Calculated properties

Formula; Symmetry; Method; Remark; Result
SrCO3; Imm2; DFT-PBEsol; -; "unit cell volume 135.3 Å³; number of formula units Z 2; volume per atom 13.53 Å³"
SiC; Pnnm; DFT-HSE06; -; unit cell volume (24 atoms) 249.8 Å³
β-BeI2; -; r2SCAN+D3; -; unit cell volume (96 atoms) 3200 Å³
Sr2HfNbO6; P4/mmm; SevenNet-l3i5 (machine-learned potential); -; unit cell volume (Z = 1) 139.6 Å³
Mn2CoS3O3; Cm; r2SCAN+rVV10; -; "unit cell volume (18 atoms) 242.0 Å³; volume per atom 13.44 Å³"
ZnHgI4; P-4m2; DFT (LDA); -; "unit cell volume 215.7 Å³; number of formula units Z 1"
Y3AlN4; C2/m; DFT-PBE; -; unit cell volume (16 atoms) 213.4 Å³
Sc3GaN; Pm-3m; PET-OMAD-S (machine-learned potential); -; "unit cell volume 81.53 Å³; number of atoms in the cell 5"
Zr8C2SO; C2/m; DFT-HSE06; -; "unit cell volume 421.0 Å³; number of atoms in the cell 24"
BaPd3Ag2; P6/mmm; DFT-r2SCAN; -; "unit cell volume 122.7 Å³; number of atoms in the cell 6"
ordered Si0.5Sn0.5; Pm-3m; DFT-PBE; -; "unit cell volume 42.55 Å³; number of atoms in the cell 2; volume per atom 21.27 Å³"
HfMgAl2; P4/mmm; DFT-r2SCAN; -; unit cell volume (Z = 1) 71.69 Å³
Sc2GeSe; R-3m; DFT-HSE06; -; "unit cell volume (hexagonal axes) 250.3 Å³; number of atoms in the cell 12"
YNiCdSi2; I-4m2; MACE-MPA-0 (machine-learned potential); -; "unit cell volume 176.4 Å³; number of atoms in the cell 10"
Ba3La; Pmm2; DFT-r2SCAN; -; unit cell volume (4 atoms) 219.7 Å³
CoTiF6; Fm-3m; MACE-MPA-0 (machine-learned potential); not the ground state; "unit cell volume 487.5 Å³; number of atoms in the cell 32"
Sc2Ru4Ga3; C2/m; DFT-r2SCAN; -; "unit cell volume 272.2 Å³; number of formula units Z 2"
CoNi3GeSi3; Pm; MACE-MPA-0 (machine-learned potential); -; "unit cell volume 98.67 Å³; number of formula units Z 1; volume per atom 12.33 Å³"
LiYbMn2P2; P-3m1; PET-OMat-S (machine-learned potential); not the ground state; "unit cell volume 82.70 Å³; number of atoms in the cell 6"
AgZnBi; C2/m; DFT-HSE06; -; unit cell volume (12 atoms) 275.2 Å³
Zn2PCl; Pna21; DFT-r2SCAN; -; "unit cell volume (16 atoms) 351.7 Å³; volume per atom 21.98 Å³"
Zr6ZnBiSb; P-6; DFT-r2SCAN; -; "unit cell volume 201.2 Å³; number of formula units Z 1"
calcite-type FeBO3; R-3c; DFT (LDA); -; "unit cell volume (hexagonal axes) 225.9 Å³; number of formula units Z 6"
TlIn; R-3m; MS2; -; "unit cell volume (hexagonal axes) 160.3 Å³; number of formula units Z 3"
La2Pt2GaGe5; Amm2; DFT-PBEsol; -; "unit cell volume 397.5 Å³; number of formula units Z 2"
Mg2WO5; Cmcm; DFT-r2SCAN; -; "unit cell volume 382.9 Å³; number of formula units Z 4"
LuNi2B2C; I4/mmm; PBE0; -; "unit cell volume 124.4 Å³; number of formula units Z 2"
M-YTaO4; C2/c; r2SCANh; -; unit cell volume (Z = 4) 292.6 Å³
TiNiPt2Ga2; Amm2; PET-OMat-S (machine-learned potential); -; "unit cell volume 175.2 Å³; number of atoms in the cell 12"
In2SnP; P63/mmc; MACE-MPA-0 (machine-learned potential); -; "unit cell volume 202.9 Å³; number of atoms in the cell 8"
BaAlSnH; P3m1; MACE-MPA-0 (machine-learned potential); -; unit cell volume (Z = 1) 97.77 Å³
FePt2Hg; P4/mmm; SevenNet-0 (machine-learned potential); -; "unit cell volume 64.76 Å³; number of atoms in the cell 4"